First-principles data

formula  symmetry  functional  result
K3Ho3US8  #166  r2SCAN+rVV10  hole mass (in the ab plane) 15 m_e
YbAu2  #139  DFT-r2SCAN  log moment slope with log volume -1.54; hydrostatic bulk modulus 85.8 GPa